DFT results

r2SCAN+U run on hollandite-type MnO2 finished: unit cell volume = 270.2 Å³, number of atoms in the cell = 24
DFT (r2SCAN) run on tetragonal Ta2NbV (P4/mmm) finished: unit cell volume (Z = 1) = 68.44 Å³
SevenNet-0 (machine-learned potential) run on orthorhombic La2Ni3PtSi2Ge2 (I212121) finished: unit cell volume (40 atoms) = 693.1 Å³
PBEsol+D3 run on Ca3Al2Te6 (R3) finished: unit cell volume (hexagonal axes, Z = 3) = 1166 Å³, volume per atom = 35.34 Å³
EAM (force field) run on tetragonal CoCu4 (P42/m) finished: unit cell volume (Z = 4) = 233.8 Å³, volume per atom = 11.69 Å³
DFT-PBEsol run on orthorhombic Sc2ZrNiCu2Ga3 (Amm2) finished: unit cell volume = 279.9 Å³, number of atoms in the cell = 18
r2SCAN-L run on trigonal ScHfN (P3m1) finished: unit cell volume (3 atoms) = 47.04 Å³
DFT (r2SCAN) run on orthorhombic Fr2Sb2As (Fmmm) finished: unit cell volume (40 atoms) = 1969 Å³